DFT results

trigonal Al<sub>3</sub>As<sub>4</sub>B<sub>3</sub>Sb<sub>2</sub> in P3m1, under biaxial strain of +1.5% in the (0001) plane, other dimensions fixed by SG4 -> lowest optical-branch frequency at the BZ center (negative for an imaginary mode) 37.26 cm^-1
orthorhombic Cu<sub>2</sub>S<sub>3</sub>Sn in Imm2, (001) in-plane biaxial strain of +2% by GGA-PBEsol -> lowest optical-branch frequency at the BZ center (negative for an imaginary mode) 64.27 cm^-1
trigonal ordered Ga<sub>0.25</sub>Al<sub>0.75</sub>As<sub>0.5</sub>Sb<sub>0.5</sub> in P3m1 by PET-MAD-S 1.6 (machine-learned potential) -> lowest optical-branch frequency at the BZ center (negative for an imaginary mode) 45.89 cm^-1
AlGeP in R3m by SevenNet-0 (machine-learned potential) -> lowest optical-branch frequency at the BZ center (negative for an imaginary mode) 65.44 cm^-1
triclinic C<sub>6</sub>H<sub>6</sub>N<sub>2</sub>O<sub>2</sub>Te in P-1 by rVV10 -> lowest optical-branch frequency at the BZ center (negative for an imaginary mode) 34.82 cm^-1
orthorhombic O<sub>2</sub>Se in Aea2 by DFT-LDA -> lowest optical-branch frequency at the BZ center (negative for an imaginary mode) -47.89 cm^-1
triclinic Br<sub>2</sub>Cu<sub>2</sub>HgI<sub>2</sub> in P1 by r²SCAN -> lowest optical-branch frequency at the BZ center (negative for an imaginary mode) 30.44 cm^-1
tetragonal AuGeMn<sub>2</sub> in P4/mmm by r²SCAN -> lowest optical-branch frequency at the BZ center (negative for an imaginary mode) 82.46 cm^-1
tetragonal AgO<sub>4</sub>VZn in I-4, (100) in-plane biaxial strain of +1.6% by HSE -> lowest optical-branch frequency at the BZ center (negative for an imaginary mode) 58.04 cm^-1
tetragonal ordered Cd<sub>0.8</sub>Hg<sub>0.2</sub>Se<sub>0.2</sub>Te<sub>0.8</sub> in I-4m2 by vdW-DF -> lowest optical-branch frequency at the BZ center (negative for an imaginary mode) 23.85 cm^-1
orthorhombic AgGaY<sub>2</sub> in Amm2 by MACE-MPA-0 (machine-learned potential) -> lowest optical-branch frequency at the BZ center (negative for an imaginary mode) 77.66 cm^-1
trigonal Al<sub>3</sub>NiRu<sub>2</sub> in P-3m1, under biaxial strain of +4.5% in the (0001) plane, other dimensions fixed by SevenNet-0 (machine-learned potential) -> lowest optical-branch frequency at the BZ center (negative for an imaginary mode) 14.77 cm^-1
rhombohedral ordered Cd<sub>0.6</sub>Hg<sub>0.4</sub>S in R3m, -3% uniaxial strain parallel to [0001] by SevenNet-l3i5+D3(BJ) (machine-learned potential) -> lowest optical-branch frequency at the BZ center (negative for an imaginary mode) 18.88 cm^-1
W2TaAl in P42/mmc by PET-OMAD-S (machine-learned potential) -> lowest optical-branch frequency at the BZ center (negative for an imaginary mode) 102.0 cm^-1
rhombohedral ordered MgS<sub>0.2</sub>Se<sub>0.8</sub> in R3m by PET-OMat-S (machine-learned potential) -> lowest optical-branch frequency at the BZ center (negative for an imaginary mode) 35.56 cm^-1
orthorhombic AuClCs<sub>2</sub> in Cmcm by GGA-PBEsol -> lowest optical-branch frequency at the BZ center (negative for an imaginary mode) 16.82 cm^-1